Calculated properties

C49 ZrSi2 by DFT-PBEsol => unit cell volume 195.7 Å³, number of formula units Z 4, volume per atom 16.31 Å³
Fe4Mn3Pt (P4/mmm) by PET-OMat-S (machine-learned potential) => unit cell volume (Z = 1) 95.14 Å³, volume per atom 11.89 Å³
Zn3Bi2S2Cl8 (C2/m) by r2SCAN+rVV10 => unit cell volume 707.9 Å³, number of atoms in the cell 30, volume per atom 23.60 Å³
PbO2 (C2/m) by SevenNet-0 (machine-learned potential) => unit cell volume (Z = 6) 281.0 Å³, volume per atom 15.61 Å³
Hf8Sn(CN2)3N10 (P-3m1) by r2SCANh => unit cell volume 362.6 Å³, number of formula units Z 1, volume per atom 12.95 Å³
Ga2NP (R3m) by DFT-PBE => unit cell volume (hexagonal axes) 194.0 Å³, number of formula units Z 3
CoAl7W8O32 (Cm) by r2SCAN+U => unit cell volume (96 atoms) 951.4 Å³
LiCuIn2Te4 (I-4) by DFT-PBEsol => unit cell volume (16 atoms) 493.1 Å³, volume per atom 30.82 Å³
La7C54 (P-31m) by r2SCAN+rVV10 => unit cell volume (61 atoms) 682.6 Å³, volume per atom 11.19 Å³
TaMoGeSi3 (Amm2) by PET-OMat-S (machine-learned potential) => unit cell volume (Z = 2) 174.9 Å³
Mg2Mo4NiRh5 (I4/mmm) by PET-OMat-S (machine-learned potential) => unit cell volume 352.1 Å³, number of formula units Z 2
Fe4Zn5 (I4/mmm) by DFT (r2SCAN) => unit cell volume (18 atoms) 230.8 Å³